1. Cs5Rb3Br8 in R-3m, rhombohedral: r²SCAN+rVV10 E_above_hull 32 meV atom⁻¹, atomization energy per atom 3.14 eV per atom, ρ 3.64 g cm⁻³
2. Pb3Bi2Te2Se4 in R-3m, rhombohedral: r²SCAN+rVV10 E_above_hull 0.0 meV atom⁻¹, atomization energy per atom 3.27 eV per atom, ρ 7.89 g cm⁻³, formation energy with SOC -0.426 eV per atom
3. CmS2Br2 in C2/m, monoclinic: r²SCAN+rVV10 E_above_hull 98 meV atom⁻¹, atomization energy per atom 4.04 eV per atom, ρ 4.57 g cm⁻³, net magnetic moment 0.00 μB per formula unit, formation energy with SOC -1.371 eV per atom
4. CaCr2(PO4)2 in P-1, triclinic: r²SCAN+U E_above_hull 41 meV atom⁻¹, ρ 3.46 g cm⁻³
5. PbGa4S7 in Pc, monoclinic: r²SCAN E_above_hull 0.0 meV atom⁻¹, atomization energy per atom 3.72 eV per atom, ρ 4.18 g cm⁻³, formation energy with SOC -0.797 eV per atom
6. cesium neodymium tetraphosphate (CsNdP4O12) in P21/c, monoclinic: r²SCAN (remark: 4f levels left out) E_above_hull 0.0 meV atom⁻¹, ρ 3.83 g cm⁻³
7. Ag2Se2O7 in P-1: r²SCAN E_above_hull 20 meV atom⁻¹, atomization energy per atom 3.31 eV per atom, ρ 5.13 g cm⁻³
8. Ba8Sb4H2O in I4/mmm: r²SCAN+rVV10 E_above_hull 6 meV atom⁻¹, atomization energy per atom 3.87 eV per atom, ρ 5.25 g cm⁻³, formation energy with SOC -1.440 eV per atom
9. Ca6AlN5 in P63/mcm: r²SCAN E_above_hull 8 meV atom⁻¹, atomization energy per atom 4.43 eV per atom, ρ 2.71 g cm⁻³
10. Pb2(CN2)Cl2 in C2/m, monoclinic: r²SCAN E_above_hull 0.0 meV atom⁻¹, atomization energy per atom 4.24 eV per atom, ρ 5.79 g cm⁻³, formation energy with SOC -0.520 eV per atom
11. Rb4Sm3BiSe8 in R-3m, rhombohedral: r²SCAN+rVV10 (remark: 4f levels left out) E_above_hull 0.0 meV atom⁻¹, ρ 5.40 g cm⁻³, formation energy with SOC -1.734 eV per atom
12. SrScGa in P4/nmm: r²SCAN E_above_hull 8 meV atom⁻¹, atomization energy per atom 3.35 eV per atom, ρ 3.91 g cm⁻³
13. Na4GeO3 in Cc, monoclinic: r²SCAN E_above_hull 14 meV atom⁻¹, atomization energy per atom 3.67 eV per atom, ρ 2.92 g cm⁻³
14. SrPtBr6 in C2/c, monoclinic: r²SCAN+rVV10 E_above_hull 0.0 meV atom⁻¹, atomization energy per atom 3.25 eV per atom, ρ 5.40 g cm⁻³, formation energy with SOC -1.129 eV per atom
15. CsAcZnO3 in P21/m, monoclinic: r²SCAN E_above_hull 51 meV atom⁻¹, atomization energy per atom 4.69 eV per atom, ρ 5.93 g cm⁻³, formation energy with SOC -2.320 eV per atom
16. AlVTe2O8 in P21/c, monoclinic: r²SCAN+rVV10 E_above_hull 1 meV atom⁻¹, atomization energy per atom 5.06 eV per atom, ρ 5.04 g cm⁻³, formation energy with SOC -2.010 eV per atom